DFT results

Crystal	Space group	Functional	Cell volume [Å³]	Number of atoms in the cell	Volume per atom [Å³]
orthorhombic Cs2HgSe2	#55	vdW-DF3-opt2	398.2	10	39.82